Crystal & Space group & Functional & net spin moment with SOC [μB per formula unit] \\
\hline
La$_{6}$Au$_{2}$N & P2$_{1}$/c, No. 14 & r²SCAN & 0.75 \\
Ba$_{6}$AlSb$_{2}$ & P$\bar{6}$2m, No. 189 & r²SCAN+rVV10 & 0.83 \\
Li$_{4}$Ni$_{3}$Fe$_{3}$Sn$_{2}$O$_{16}$ & Cm, No. 8 & r²SCAN+U & 12.00 \\
Hf$_{3}$IrAl$_{3}$Ge$_{2}$ & P$\bar{6}$2m, No. 189 & r²SCAN & 0.00 \\
Cs$_{2}$Pu$_{3}$O$_{6}$ & C2/m, No. 12 & r²SCAN & 13.55 \\
Co3GeSb5 & P2/m & r²SCAN & 0.32 \\
Ba$_{12}$Pd$_{6}$Bi & Im$\bar{3}$, No. 204 & r²SCAN & 1.24 \\
BaSn$_{2}$F$_{11}$ & Cmmm, No. 65 & r²SCAN & 1.00 \\
Sc$_{4}$Ir$_{3}$Al & P4/mmm, No. 123 & r²SCAN & 0.18 \\
Mn$_{3}$IrGe & P2$_{1}$3, No. 198 & r²SCAN & 3.49 \\
Ba$_{5}$Sn$_{2}$As & I4/mcm, No. 140 & r²SCAN & 0.99 \\
Y$_{2}$PtSn$_{2}$ & C2/m, No. 12 & r²SCAN & 0.13 \\